r²SCAN gives tetragonal Ag₂Sc [I4/mmm, no. 139] a product of λ and the phonons' mean square energy of 51 meV² and a logarithmic mean energy of the phonons that couple in r2SCAN of 14.1 meV.
PBEsol predicts that PtTe2 [P-3m1] has a product of λ and the phonons' mean square energy of 66 meV² and a logarithmic mean energy of the phonons that couple of 12.2 meV.